First-principles data

Compound & Symmetry & Method & Remark & Result \\
\hline
2H-VSe$_2$ & - & r²SCAN+SOC & other calculations of this phase find no net moment & total magnetic moment per formula unit 1.00 μB \\
FePdPt & P4mm, #99 & r²SCAN & the magnetic order is undecided & net moment 3.88 μB/formula unit \\
TlCeSe$_2$ & R-3m, #166 & r²SCAN+rVV10 & - & net magnetic moment 0.00 μB per formula unit \\
Eu$_2$GeRuO$_8$ & P1, #1 & r²SCAN & - & total magnetic moment 14.00 μB per formula unit \\
MgBe$_7$Te$_8$ & F-43m, #216 & r²SCAN+rVV10 & - & magnetic moment 0.00 μB/formula unit \\
TaV$_3$O$_8$ & Pmmm, #47 & PBE & another spin order may be lower & total magnetic moment 3.96 μB per formula unit \\
Y$_3$ZrS$_6$ & R-3, #148 & r²SCAN & - & net magnetic moment 1.0 μB/formula unit \\
cubic CsSnCl$_3$ & - & r²SCAN & - & magnetic moment 0.00 μB per formula unit \\